Simulation summary

At the r²SCAN + SOC level, conduction-band electrons in Cd4ZnO5 (No. 79) (remark: The undoped crystal's own electrons and holes change the coefficient by 10 μV/K or more up to 10¹⁸ per cm³ at 300 K, up to 10¹⁹ at 600 K and up to 10¹⁹ at 900 K, and the second set's often at heavier doping and lower temperature too. Those values hang on the gap, and on giving electrons and holes the same relaxation time. r2SCAN usually makes a gap too narrow. HSE06 gives these bands a gap of 1.05 eV) shows a (PF/τ)_max (600 K, abs(S) ≥ 100 μV/K) of 4.0 ×10¹⁰ W/(m K² s).
At the r²SCAN + SOC level, holes in RbCuPdSe5 (P21/m) (remark: The undoped crystal's own electrons and holes change the coefficient by 10 μV/K or more up to 10¹⁸ per cm³ at 900 K, and the second set's often at heavier doping and lower temperature too. Those values hang on the gap, and on giving electrons and holes the same relaxation time. r2SCAN usually makes a gap too narrow. HSE06 gives these bands a gap of 1.75 eV) shows a maximum PF/τ at 300 K of 15 ×10¹⁰ W/(m K² s), a maximum PF/τ at 600 K of 21 ×10¹⁰ W/(m K² s) and a maximum PF/τ at 900 K of 23 ×10¹⁰ W/(m K² s).
According to r²SCAN + SOC, conduction-band electrons in A-type praseodymium sesquioxide has a maximum PF/τ at 300 K of 7.0 ×10¹⁰ W/(m K² s), a maximum PF/τ at 600 K of 23 ×10¹⁰ W/(m K² s) and a maximum PF/τ at 900 K of 44 ×10¹⁰ W/(m K² s).
At the r²SCAN + SOC level, electrons in SeS2 (C2) shows a maximum PF/τ at 300 K of 16 ×10¹⁰ W/(m K² s), a maximum PF/τ at 600 K of 48 ×10¹⁰ W/(m K² s) and a maximum PF/τ at 900 K of 73 ×10¹⁰ W/(m K² s).
According to HSE06 + SOC, holes in BeSnN2 (No. 33) has a (PF/τ)_max (300 K, abs(S) ≥ 100 μV/K) of 7.0 ×10¹⁰ W/(m K² s).
According to HSE06 + SOC, holes in SrSb2 (P21/m) has a maximum PF/τ at 300 K of 5.7 ×10¹⁰ W/(m K² s), a maximum PF/τ at 600 K of 17 ×10¹⁰ W/(m K² s) and a maximum PF/τ at 900 K of 27 ×10¹⁰ W/(m K² s).
At the HSE06 + SOC level, holes in HgGa2Se2 (No. 166) shows a maximum PF/τ at 300 K of 12 ×10¹⁰ W/(m K² s), a maximum PF/τ at 600 K of 39 ×10¹⁰ W/(m K² s) and a maximum PF/τ at 900 K of 70 ×10¹⁰ W/(m K² s).
According to HSE06 + SOC, conduction-band electrons in Zn3InAlO6 (No. 160) has a maximum PF/τ at 300 K of 2.3 ×10¹⁰ W/(m K² s), a maximum PF/τ at 600 K of 6.0 ×10¹⁰ W/(m K² s) and a maximum PF/τ at 900 K of 10 ×10¹⁰ W/(m K² s).
According to r²SCAN + SOC, holes in Al17O21N3 (No. 1) (remark: The holes are so heavy that they may hop rather than move in bands, which the calculation assumes) has a maximum PF/τ at 300 K of 5.3 ×10¹⁰ W/(m K² s), a maximum PF/τ at 600 K of 5.3 ×10¹⁰ W/(m K² s) and a maximum PF/τ at 900 K of 6.0 ×10¹⁰ W/(m K² s).
At the r²SCAN + SOC level, holes in BiAuSeS (No. 160) (remark: The undoped crystal's own electrons and holes change the coefficient by 10 μV/K or more up to 10¹⁹ per cm³ at 600 K and up to 10²⁰ at 900 K, and the second set's often at heavier doping and lower temperature too. Those values, of which some even have their sign reversed, hang on the gap, and on giving electrons and holes the same relaxation time. r2SCAN usually makes a gap too narrow. HSE06 gives these bands a gap of 0.71 eV) shows a maximum PF/τ at 300 K of 41 ×10¹⁰ W/(m K² s), a maximum PF/τ at 600 K of 85 ×10¹⁰ W/(m K² s) and a maximum PF/τ at 900 K of 110 ×10¹⁰ W/(m K² s).
According to HSE06 + SOC, holes in Bi4Ta2O11 (No. 2) has a maximum PF/τ at 300 K of 7.8 ×10¹⁰ W/(m K² s), a maximum PF/τ at 600 K of 10 ×10¹⁰ W/(m K² s) and a maximum PF/τ at 900 K of 11 ×10¹⁰ W/(m K² s).
According to HSE06 + SOC, electrons in MgGaAlTe3Se (P1) has a maximum PF/τ at 300 K of 4.5 ×10¹⁰ W/(m K² s), a maximum PF/τ at 600 K of 16 ×10¹⁰ W/(m K² s) and a maximum PF/τ at 900 K of 30 ×10¹⁰ W/(m K² s).
According to r²SCAN + SOC, conduction-band electrons in beta-indium(III) sulfide has a (PF/τ)_max (900 K, abs(S) ≥ 100 μV/K) of 8.1 ×10¹⁰ W/(m K² s).
According to HSE06 + SOC, electrons in BaGa2Se2S2 (Cccm) has a (PF/τ)_max (300 K, abs(S) ≥ 100 μV/K) of 2.6 ×10¹⁰ W/(m K² s) and a (PF/τ)_max (600 K, abs(S) ≥ 100 μV/K) of 11 ×10¹⁰ W/(m K² s).
According to r²SCAN + SOC, conduction-band electrons in BaSrTi2N4 (No. 99) (remark: The undoped crystal's own electrons and holes change the coefficient by 10 μV/K or more up to 10¹⁸ per cm³ at 900 K, and the second set's often at heavier doping and lower temperature too. Those values hang on the gap, and on giving electrons and holes the same relaxation time. r2SCAN usually makes a gap too narrow. HSE06 gives these bands a gap of 1.83 eV) has a maximum PF/τ at 300 K of 7.1 ×10¹⁰ W/(m K² s), a maximum PF/τ at 600 K of 13 ×10¹⁰ W/(m K² s) and a maximum PF/τ at 900 K of 19 ×10¹⁰ W/(m K² s).
According to HSE06 + SOC, conduction-band electrons in anti-K2NiF4-type Sr4Sb2O has a (PF/τ)_max (600 K, abs(S) ≥ 100 μV/K) of 6.7 ×10¹⁰ W/(m K² s) and a (PF/τ)_max (900 K, abs(S) ≥ 100 μV/K) of 13 ×10¹⁰ W/(m K² s).